Simulation summary

| formula | symmetry | case | functional | remark | result |
|---|---|---|---|---|---|
| La2InGaO6 | No. 148 | - | PET-OMat-S (machine-learned potential) | - | lowest ω_opt(Γ) (< 0 if imaginary) 57.42 1/cm |
| K6OTe2 | No. 164 | - | HSE06 hybrid DFT | - | calculated direct gap Eg^dir 2.65 eV; calculated electronic band gap Eg with SOC included 2.49 eV; calculated minimum direct band gap with spin-orbit coupling 2.49 eV |
| 1T-TaS2 | P-3m1 | Pb substituting for Ta, 11.1% Pb | r²SCAN+SOC | doubtful: the cells may differ in a second way, such as a distortion that only some of them made, so their differences needn't come from the stated change | electronic density of states near the Fermi level (within about 0.4 eV) 0.379 states/eV per atom |
| V3Sn–CdSe (000-1) interface | - | - | r²SCAN with HSE06 band edges | this method failed its lab check | n-type barrier height 0.37 eV; p-type barrier height 1.05 eV |